DFT results

tetragonal Sc2Ir2B in P4/mbm, tetragonal; DFT (r2SCAN); cell volume 298.0 Å³; number of atoms in the cell 20
triclinic AsClF4 in P1, triclinic; r2SCAN+rVV10; unit cell volume 107.3 Å³; number of atoms in the cell 6
trigonal ordered MoS0.5Te1.5 in P3m1, trigonal; rev-vdW-DF2; volume of the conventional unit cell (6 atoms) 139.3 Å³
triclinic C4H5F3O3 in P-1, triclinic; rVV10 (remark: doubtful: two programs disagree under rVV10); conventional cell volume (Z = 2) 287.2 Å³